Simulation summary

AlZnPd2Sc4 [R-3m] / r2SCAN meta-GGA / L* (CIELAB colour): 67 / CIE a*: 4 / colour coordinate b*: -2 / C* (CIELAB color): 4
AlB2-type TiB2 / vdW-DF2 / heat of formation: -0.90 eV atom⁻¹; vs experiment: formation enthalpy -315.9 kJ/mol (hexagonal, 298 K)
Ta3Bi7O18 [P1], antisite tantalum on the bismuth sublattice, Wyckoff position 1a (0.62, 0.8, 0.62) / HSE06 hybrid DFT (remark: further charges may be stable) / ε(0/+2) − Ev: 3.01 eV / Ec − ε(0/+2): 0.65 eV
YPmK2S4 [P2/m] / HSE06 hybrid DFT (remark: 4f levels left out) / calculated Eg (direct): 3.18 eV
melt-quenched amorphous Ta0.5Si0.2N0.3 / r2SCAN meta-GGA (remark: a learned potential made the glass; this method failed its lab check) / thermal conductivity κ at 600 K: 6.15 W/(m·K)
WZr3N6 [Cmc2_1] / HSE06 hybrid DFT / ε∞: 7.97 / refractive index n: 2.82 / birefringence δ: 0.174 / sub-gap reflectivity R: 0.227 / αel: 20.9 Å³ per formula unit
AlPSiS [P3m1] / DFT-LDA / lowest zone-center optical phonon frequency (negative if imaginary): 90.47 cm⁻¹ / ε∞ (isotropic average): 7.945 / direction-averaged n(0): 2.819
Pb4SnSe5 [C2/m] / DFT (PBEsol) / Hill shear modulus: 30.10 GPa / Young's modulus (Voigt–Reuss–Hill average): 76.11 GPa / polycrystalline Poisson's ratio ν (Hill average): 0.264 / longitudinal acoustic velocity (polycrystalline average): 3.433 km s⁻¹ / polycrystalline transverse sound velocity: 1.943 km s⁻¹ / Debye temperature ΘD from the average sound velocity: 211.9 K
hexagonal BN / G0W0@r2SCAN / calculated energy of the minimum direct gap above Eg in G₀W₀ with SO coupling: 0.48 eV
Ba2Ge [Fm-3m] / PET-OMAD-S (machine-learned potential) / compression modulus: 22 GPa
CSi3 [P3m1] / DFT (PBEsol) / V/N: 14.5 Å^3/atom
TiCr2Ag2Se6 [P-31m], (10-11) surface plane, slab thickness = 8.3 Å / DFT (PBEsol) / net spin moment: 0.55 μ_B/atom
Ba0.5Pb0.5Sn0.5Ti0.5O3–potassium niobate heterointerface (substrate: Ba0.5Pb0.5Sn0.5Ti0.5O3(001)) / a dielectric-dependent hybrid+SOC (remark: this method failed a lab check: barrier for electrons) / Ec(second layer) - Ec(first layer): -1.415 eV
Ga8In2Cu [P4/mmm] / r2SCAN meta-GGA / ⟨V_Bader⟩(Cu): 14.4 Å^3 / ⟨V_Bader⟩(In): 23.7 Å^3 / ⟨V_Bader⟩(Ga): 18.9 Å^3
Rh2FeIn [P4/mmm] / r2SCAN meta-GGA / L* (CIELAB colour): 82 / CIE a*: 1 / colour coordinate b*: -2 / C* (CIELAB color): 2
LiRbS [P4/nmm], at T = 300 K / r2SCAN meta-GGA / κ_lat (a axis): 2.9 W/(m·K) / κ_lat (b axis): 2.9 W/(m·K) / lattice thermal conductivity along [001]: 1.6 W/(m·K)
baryte (BaSO4) / r2SCAN meta-GGA / density-of-states mass of conduction electrons: 0.50 m₀ / electron effective density of states (Nc) at 300 K: 8.8e+18 cm^-3 / spacing of the two lowest CBs: 0.27 eV / hole effective mass mh*: 9.3 m₀ / hole density-of-states effective mass: 12 m₀ / effective density of states in the valence band at 300 K: 1.1e+21 cm^-3
Zr2La2O5Se2 [I4/mmm], at T = 300 K / r2SCAN meta-GGA / third-order force as a percentage of the second-order force for classical thermal displacements: 15 / 4ph percentage of the scattering rate of heat-carrying modes: 8 / percent of lattice heat conduction due to interband phonon tunneling: 4
CrPdSbO6 [P4_2nm] / r2SCAN+U / density-of-states mass of conduction electrons: 2.1 m₀ / electron effective density of states (Nc) at 300 K: 7.6e+19 cm^-3 / separation between the lowest conduction band and the next one of the same spin: 0.00 eV / hole effective mass mh*: 12 m₀ / hole density-of-states effective mass: 14 m₀ / effective density of states in the valence band at 300 K: 1.4e+21 cm^-3
ZrCd [P4/nmm] / r2SCAN meta-GGA / electric field gradient (EFG) Vzz at zirconium nuclei: 0.58 ×10²¹ V/m² / ηQ(Zr): 0.00 / absolute value of the nuclear quadrupole coupling constant of zirconium: 2.47 MHz / highest nuclear quadrupole resonance frequency of zirconium: 0.742 MHz / electric field gradient (EFG) Vzz at cadmium nuclei: -2.80 ×10²¹ V/m² / ηQ(Cd): 0.00
In2ZnSe2S2 [C2] / r2SCAN+rVV10 / V/N: 25.2 Å^3/atom
ZnAg2O4 [I4_1/a] / r2SCAN+SOC / spin-splitting energy ΔE (VB): 0.00 meV / spin-splitting parameter α of the valence band: 0.00 eV Å / CB spin splitting: 0.00 meV / spin-splitting coefficient αCB: 0.00 eV Å
HgBaSe2 [Pmc2_1], europium-on-mercury substitution, 2b site (0.5, 0.14, 0.51), under growth conditions most favorable to the defect / r2SCAN+rVV10 with HSE06 band edges / formation energy in the +1 charge state with the Fermi level at the valence band maximum: 0.28 eV / formation energy in the 0 charge state with the Fermi level at the valence band maximum: 0.89 eV / formation energy in the -1 charge state with the Fermi level at the valence band maximum: 2.62 eV
BiGdO2Br2 [P4mm] / r2SCAN+rVV10 / energy above the convex hull: 3 meV/atom / cohesive energy per atom: 4.83 eV atom⁻¹ / mass per unit volume: 7.57 g/cm^3 / E_form (SOC): -2.171 eV atom⁻¹